{"compound": "monoclinic Li4O5Se", "space_group": "C2/c", "system": "substitutional zinc on the lithium site (Zn_Li), crystallographic site 8f, atomic coordinates (0.2, 0.34, 0.15)", "method": "r2SCAN with HSE06 band edges", "remark": "further charges may be stable", "zero-phonon energy for hole capture at a centre of charge -1 [eV]": 3.30, "lattice reorganization energy λ (h⁺ capture, initial q = -1) [eV]": 1.21, "average phonon energy for hole capture in charge state -1 [meV]": 59, "Huang–Rhys factor (lower bound) for hole capture in the -1 charge state": 20.5, "peak emission energy E_em for hole capture at charge -1 (if radiative) [eV]": 2.09}
{"compound": "hexagonal ordered W0.75Mo0.25Te2", "space_group": "P-6m2", "method": "r2SCAN + spin-orbit coupling", "remark": "The undoped crystal's own electrons and holes change the coefficient by 10 μV/K or more up to 10¹⁸ per cm³ at 600 K and up to 10¹⁹ at 900 K, and the second set's often at heavier doping and lower temperature too. Those values hang on the gap, and on giving electrons and holes the same relaxation time. r2SCAN usually makes a gap too narrow", "S (undoped, 600 K) [μV K⁻¹]": 22, "S (undoped, 900 K) [μV K⁻¹]": -11}
{"compound": "TaFeSi", "space_group": "Pnma", "method": "r²SCAN", "number of electrons in occupied 5d states per Ta atom": 4.2, "DOS-weighted average of E − E_F over occupied Ta 5d states [eV]": -3.01, "number of electrons in occupied 3d states per Fe atom": 6.8, "DOS-weighted average of E − E_F over occupied Fe 3d states [eV]": -2.80, "number of electrons in occupied 3p states per Si atom": 3.1, "DOS-weighted average of E − E_F over occupied Si 3p states [eV]": -4.32}
{"compound": "triclinic C10H7N3O", "space_group": "P-1", "method": "r2SCAN+rVV10 shifted to the HSE06 gap", "static refractive index n(0)": 1.92, "high-frequency dielectric constant": 3.67, "real refractive index (589 nm)": 2.03, "double refraction at long wavelengths": 0.739, "Δn at 589 nm": 0.937, "photon energy at which the direct absorption coefficient reaches 1 μm⁻¹ [eV]": 3.37}